First-principles data

compound & symmetry & method & result \\
\hline
WMoSe$_{4}$ & C2/m & PBE+D3(BJ) & conventional cell volume 475.1 Å³; number of formula units Z 4 \\
Mg2PdH4 & I4/mmm & PBEsol & volume of the conventional unit cell (14 atoms) 124.6 Å³ \\
Rb$_{2}$AgIrF$_{6}$ & Fm$\bar{3}$m & PBEsol & unit-cell volume (40 atoms) 660.8 Å³ \\
Ba4Se3Te & Pmmm & r2SCAN & conventional cell volume 308.6 Å³; number of formula units Z 1 \\
AlTaO$_{4}$ & C2/m & SevenNet-0 (machine-learned potential) & unit cell volume 290.4 Å³; number of atoms in the cell 24; volume per atom 12.10 Å³ \\
TiV$_{2}$TaC$_{4}$ & Pmm2 & HSE06 & cell volume 77.05 Å³; number of formula units Z 1 \\
CdZnSeS & I2$_{1}$2$_{1}$2$_{1}$ & Stillinger-Weber (force field) & unit cell volume 379.1 Å³; number of formula units Z 4 \\
CoPd$_{4}$Zn & P4/mmm & PBEsol & cell volume V 81.90 Å³; number of formula units Z 1 \\
SbGaO3 & R3m & vdW-DF3-opt1 & cell volume (hexagonal axes, Z = 3) 187.6 Å³ \\
Sr2Ag2AsPO8 & Amm2 & PBEsol+D3(BJ) & cell volume 395.5 Å³; number of formula units Z 2 \\
Cs$_{2}$TlBiI$_{6}$ & C2/m & r2SCAN+rVV10 & volume of the conventional unit cell 952.0 Å³; number of atoms in the cell 20 \\
Pb$_{8}$Te & I4/mmm & r2SCAN+rVV10 & unit cell volume (18 atoms) 548.6 Å³ \\
PdSn2 & Fm-3m & r2SCAN & unit cell volume (12 atoms) 274.3 Å³ \\
MgCd$_{4}$Se$_{4}$S & P1 & r2SCAN & unit cell volume 275.5 Å³; number of formula units Z 1 \\
HfZrN$_{2}$ & P$\bar{3}$m1 & PBEsol & conventional cell volume 92.80 Å³; number of formula units Z 2 \\
InGa2Sb3 & Imm2 & LDA & cell volume (12 atoms) 356.0 Å³ \\